Computed values

Q: What does GGA-PBEsol give for Pt₄TeS₃ (I-42m)?
A: The cell volume is 322.4 Å³ and the number of formula units Z is 2.

Task: estimate the GGA-PBE result for hcp cobalt (P6₃/mmc).
Answer: unit cell volume 21.71 Å³ and number of atoms in the cell 2

Task: estimate the r²SCANh result for Ba7CuAl17Se32 (P1).
Answer: unit cell volume 1631 Å³ and number of formula units Z 1

Q: What does r²SCAN+U give for KVTcO5 (C2/c)?
A: The unit cell volume is 436.8 Å³ and the number of formula units Z is 4.

Q: What does r2SCAN meta-GGA give for Sr₃PtPb (Pnma)?
A: The volume of the conventional unit cell (Z = 4) is 736.2 Å³.

Q: What does EAM (force field) give for TiTaAl6 (P4/mmm)?
A: The unit-cell volume is 134.3 Å³ and the number of atoms in the cell is 8.

Task: estimate the MACE-MPA-0 (machine-learned potential) result for CaPbZr₂O₆ (Pmm2).
Answer: unit cell volume (Z = 1) 150.4 Å³ and volume per atom 15.04 Å³

Task: estimate the r2SCAN meta-GGA result for LaRu₂Al₁₀ (Cmcm).
Answer: unit cell volume (Z = 4) 859.6 Å³